Simulation summary

GGA-PBEsol run on AgCuAs₂S₂ (#31) finished: unit-cell volume (Z = 2) = 249.2 Å³, volume per atom = 20.76 Å³
r²SCAN+SOC run on Ca2PtAuP2 (Amm2) finished: unit-cell volume (12 atoms) = 244.2 Å³
PET-OMAD-S (machine-learned potential) run on SiGa (Pm-3m) finished: unit-cell volume = 32.39 Å³, number of atoms in the cell = 2
PET-MAD-S 1.6 (machine-learned potential) run on Li₂InAlS₂TeSe (#1) finished: unit-cell volume (24 atoms) = 587.9 Å³
PET-OMat-S (machine-learned potential) run on RuRhAl₂ intermetallic (#123) finished: unit-cell volume (4 atoms) = 54.08 Å³
HSE run on Cu2ZnSiO4 (I-4) finished: unit-cell volume (Z = 2) = 181.0 Å³, volume per atom = 11.31 Å³
MACE-MPA-0 (machine-learned potential) run on W₄Mn₅Cr₃Ge₂Si₂ (#42) finished: unit-cell volume (Z = 4) = 817.0 Å³
r²SCANh run on 2H-AuAlO2 (P63/mmc) finished: unit-cell volume = 88.40 Å³, number of formula units Z = 2